First-principles data

Q: What does r2SCAN meta-GGA give for cubic perovskite SrNbO$_{3}$ (space group Pm$\bar{3}$m, No. 221)?
A: The mean interband ε2 from 800 to 2500 nm is 0.22.

Task: estimate the r2SCAN meta-GGA result for YCoGa$_{4}$ (space group Cmcm, No. 63).
Answer: mean interband ε2 from 800 to 2500 nm 41

Task: estimate the r2SCAN meta-GGA result for Ti$_{2}$MoSi$_{6}$ (space group C222, No. 21).
Answer: mean interband ε2 from 800 to 2500 nm 24

Task: estimate the r2SCAN meta-GGA result for Ta$_{5}$Ga$_{2}$Al (space group I4/mcm, No. 140).
Answer: mean interband ε2 from 800 to 2500 nm 38